DFT results

compound; theory; remark; interfacial work of separation [J/m²]
hexagonal WC(101̄0) on an orthorhombic BaTiO₃(100) substrate; r2SCAN+rVV10; this method failed a lab check: work of separation; 1.49